Simulation summary

Compound; Symmetry; Method; Result
BaTiAsPS8; P3; PBEsol; cell volume (Z = 1) 259.4 Å³
Pd₆SiGe₂; P6̄, #174; PBE; cell volume (Z = 1) 136.7 Å³
MnCo2Ir; P4/mmm; r2SCAN; cell volume (80 atoms) 983.2 Å³
LiNaBi₂Se₄; P2/m, #10; PBEsol; "cell volume 199.9 Å³; number of formula units Z 1"
hexagonal pentaniobium trisilicide; -; r2SCAN; "cell volume 259.7 Å³; number of formula units Z 2"
LaAu₂Sn₂; P2₁/m, #11; BEEF-vdW; "cell volume 258.0 Å³; number of formula units Z 2; volume per atom 25.80 Å³"
CePd₅Al₂; I4/mmm, #139; r2SCAN; "cell volume 259.4 Å³; number of formula units Z 2"
Ta3W3Cr2; Immm; MACE-MPA-0 (machine-learned potential); cell volume (Z = 2) 252.8 Å³